Computed values

We ran PBEsol on Sc2InYN4 (space group P4mm) and found that its unit-cell volume (Z = 1) is 98.96 Å³ and its volume per atom is 12.37 Å³.
We ran r²SCAN on MoZn3O5 (space group Pca2_1, No. 29) and found that its volume of the conventional unit cell (Z = 8) is 800.6 Å³.
When CoRuSr2O6 (space group C2/m, No. 12) is calculated with SevenNet-0 (machine-learned potential), the unit-cell volume is 249.4 Å³ and the number of formula units Z is 2.
When SiSe (silicon monoselenide) (space group C2/m, No. 12) is calculated with r²SCAN+rVV10, the unit-cell volume (8 atoms) is 210.1 Å³.
We ran r²SCAN+rVV10 on AgCd2GaS4 (space group I-42m) and found that its cell volume is 369.6 Å³ and its number of atoms in the cell is 16.
We ran GFN1-xTB (tight binding) on BiGa2AlP4 (space group Pm) and found that its unit-cell volume (Z = 1) is 183.4 Å³.
When Ga4N2AsSb (space group Pmm2, No. 25) is calculated with TM (remark: doubtful: the cell isn't fully relaxed), the unit cell volume is 142.3 Å³ and the number of atoms in the cell is 8.
We ran HSE06 on In2MnZnF6 (space group Fm-3m) and found that its unit-cell volume (Z = 4) is 596.8 Å³.
We ran optB88-vdW on CdAuCuSiTe4 (space group I-4, No. 82) and found that its conventional cell volume (16 atoms) is 495.6 Å³ and its volume per atom is 30.97 Å³.
When CuNaF2 (space group P4/mmm, No. 123) is calculated with SevenNet-l3i5 (machine-learned potential), the volume of the conventional unit cell (Z = 1) is 48.42 Å³.
When BiSbF6 (space group P1, No. 1) is calculated with PBE0, the volume of the conventional unit cell (Z = 1) is 135.8 Å³.
When NaN2H5 (space group Cm, No. 8) is calculated with r²SCAN, the cell volume (16 atoms) is 148.6 Å³.
We ran r²SCAN on InPtDy (space group P-62m, No. 189) and found that its unit cell volume is 193.4 Å³ and its number of formula units Z is 3.
When Bi3Ti3O11 (space group Pn-3) is calculated with r²SCAN, the unit-cell volume is 799.7 Å³ and the number of atoms in the cell is 68.
When CuYBaS3 (space group Cmcm, No. 63) is calculated with HSE06, the volume of the conventional unit cell is 556.1 Å³ and the number of formula units Z is 4.
We ran r²SCAN on Hf3ZrN2 (space group Amm2) and found that its unit cell volume is 185.7 Å³, its number of atoms in the cell is 12 and its volume per atom is 15.48 Å³.
When C2Cl4N3As (space group Cmcm) is calculated with r²SCAN+D3(BJ), the unit cell volume is 800.2 Å³, the number of formula units Z is 4 and the volume per atom is 20.01 Å³.
We ran r²SCAN on IrNbGe (space group P-6m2, No. 187) and found that its cell volume (3 atoms) is 46.24 Å³ and its volume per atom is 15.41 Å³.
We ran vdW-DF2 on ScBa2AsO6 (space group Fm-3m, No. 225) and found that its volume of the unit cell (40 atoms) is 566.8 Å³ and its volume per atom is 14.17 Å³.
When Cu2HgSnS4 (space group I-42m) is calculated with PBEsol, the cell volume is 335.5 Å³ and the number of formula units Z is 2.
We ran r²SCAN on GaZnLuO4 (space group C2/m, No. 12) and found that its cell volume V (Z = 4) is 332.6 Å³.
We ran HSE06 on alpha-cristobalite silicon dioxide and found that its cell volume V is 181.2 Å³ and its number of atoms in the cell is 12.
We ran PET-OMat-S (machine-learned potential) on AgPdSr2 (space group P2_1/m, No. 11) and found that its unit cell volume is 238.7 Å³ and its number of atoms in the cell is 8.
When CuLaSi3 (space group Fmm2, No. 42) is calculated with r²SCAN+SOC, the volume of the unit cell is 355.4 Å³ and the number of atoms in the cell is 20.
We ran PBEsol on Ru2MgGe2 (space group I4/mmm, No. 139) and found that its unit cell volume is 167.8 Å³ and its number of atoms in the cell is 10.
When LiB2C2 (space group Pmm2, No. 25) is calculated with r²SCAN, the unit cell volume (5 atoms) is 45.05 Å³.
When In2AuNi3 (space group I4mm, No. 107) is calculated with MACE-MPA-0 (machine-learned potential), the cell volume V is 197.2 Å³, the number of atoms in the cell is 12 and the volume per atom is 16.43 Å³.
When BaCaCd4Sb4 (space group P2/m) is calculated with PBE, the conventional cell volume is 314.7 Å³ and the number of formula units Z is 1.
When IrLuF6 (space group R-3, No. 148) is calculated with PBE, the unit cell volume (hexagonal axes, Z = 3) is 397.0 Å³.
We ran r²SCAN+U on MoY2O6 (space group P2_12_12_1, No. 19) and found that its cell volume is 927.4 Å³, its number of atoms in the cell is 72 and its volume per atom is 12.88 Å³.
We ran rVV10 on ZnCuSr2 (space group R3m, No. 160) and found that its conventional cell volume (hexagonal axes) is 390.1 Å³ and its number of atoms in the cell is 12.
We ran r²SCAN on CeMgZn2 (space group Fm-3m) and found that its volume of the unit cell is 337.4 Å³, its number of formula units Z is 4 and its volume per atom is 21.09 Å³.